- Ag2CdGaF8 (space group P2/m): DFT-r2SCAN average net Bader charge per Ag atom 1.08 e, average net Bader charge per Cd atom 1.52 e, average net Bader charge per Ga atom 2.20 e, average net Bader charge per F atom -0.73 e
- Hf6Sn2B (space group P-62m): DFT-r2SCAN average net Bader charge per Hf atom 0.93 e, average net Bader charge per Sn atom -1.73 e, average net Bader charge per B atom -2.11 e
- Ca2CuN2 (space group I4/mmm): DFT-r2SCAN average net Bader charge per Ca atom 1.46 e, average net Bader charge per Cu atom 0.28 e, average net Bader charge per N atom -1.60 e
- C13H10Cl2N2PdS (space group P-1): r2SCAN+rVV10 average net Bader charge per N atom -0.58 e, average net Bader charge per H atom 0.08 e, average net Bader charge per Pd atom 0.58 e, average net Bader charge per C atom 0.04 e, average net Bader charge per S atom 0.11 e, average net Bader charge per Cl atom -0.42 e
- Cu5Ge2S7 (space group Cc): DFT-r2SCAN average net Bader charge per Cu atom 0.58 e, average net Bader charge per Ge atom 1.33 e, average net Bader charge per S atom -0.79 e
- C13H9N7O8S2Zn (space group C2/c): r2SCAN+rVV10 average net Bader charge per Zn atom 1.35 e, average net Bader charge per C atom 0.51 e, average net Bader charge per O atom -0.73 e, average net Bader charge per N atom -0.71 e, average net Bader charge per H atom 0.22 e, average net Bader charge per S atom 0.41 e
- Ca3Mg7Sn4 (space group C2/m): DFT-r2SCAN average net Bader charge per Ca atom 1.36 e, average net Bader charge per Mg atom 1.11 e, average net Bader charge per Sn atom -2.96 e
- Tl8Br4Cl3F (space group C2/m): r2SCAN+rVV10 average net Bader charge per Tl atom 0.71 e, average net Bader charge per Br atom -0.67 e, average net Bader charge per Cl atom -0.72 e, average net Bader charge per F atom -0.83 e